Simulation summary

Within PBEsol, the (100) surface of PdSe2 (Pa-3, #205) (9.3 Å film) is found to have a mean NN distance of 2.452 Å, a geometric slab thickness excluding atomic radii of 7.716 Å and a min. internuclear distance of 2.389 Å.
Within r²SCAN+U, Cr3F7 (C2/m) is found to have a largest local moment of 2.91 Bohr magnetons, a magnetization of 0.00 T and an energy of the lowest non-ferromagnetic order relative to the ferromagnetic state of -64.2 meV per magnetic atom.
Cd3AsI3 (Amm2, #38) was studied in r²SCAN+rVV10, where its magnetization M equals 0.0 Bohr magnetons per atom.
ZrWAl6 (P4/mmm) was studied in r2SCAN, where its frequency of the lowest Γ-point optical mode (negative values denote imaginary frequencies) equals 124.8 cm⁻¹.
Within PBEsol against the same structure, BiLiSe2 (P-3m1, #164) (compare: structure) is found to have an E − E_ref (PBEsol, ref: lower-energy structure in the trial report) of 23 meV per atom.
AuTlCl4 (P-1, #2) was studied in r²SCAN, of the electrons alone, at long wavelengths, where its refractive index anisotropy (Δn) equals 0.539 and its index of refraction (n) equals 2.109.
Within r²SCAN+rVV10, ArCr2CF2 (P-3m1) is found to have a theoretical minimum vertical gap between the valence and conduction bands of 2.00 eV.
Within LDA, CdCa3Rb4Cl12 (Im-3m, #229) (+0.75% uniaxial strain along [001]) is found to have a strain energy E_s of 0.266 meV per atom and a σ (uniaxial, tension positive) of 0.511 GPa.
Within LDA, the (001) surface of Ta2NbC3 (Immm) (14.3 Å film) is found to have an E_vac − E_F of 4.5 eV.
Within PBE, CsMg4Sb3 (P4/mmm) (no spin) is found to have a density ρ of 3.76 g/cc and a cohesive energy per atom of 2.36 eV atom⁻¹.
Within r2SCAN, Pt2ZrCaAs2 (P6_3/mmc, #194) is found to have a formation enthalpy of -1.1 eV atom⁻¹.
Within r²SCAN+D3(BJ), cristobalite-type BAsO4 (I-4) (+1% biaxial strain in the (001) plane) is found to have a theoretical minimum direct energy gap of 5.934 eV.
TlYC2O6 (R-3, #148) was studied in r2SCAN, where its V/N equals 15 Å3/atom.
LaNiRhAs2 (P4/nmm) was studied in r2SCAN, where its V/N equals 18 Å3/atom.
MgCoNi (Cmcm) was studied in r2SCAN, where its formation enthalpy equals -0.1 eV atom⁻¹.
LaNiO3 (Pnma) was studied in r²SCAN+U, where its theoretical energy gap equals 0.0 eV. Experimentally, LaNiO3 (phase not stated) has a band gap of 0 eV (metallic, no gap).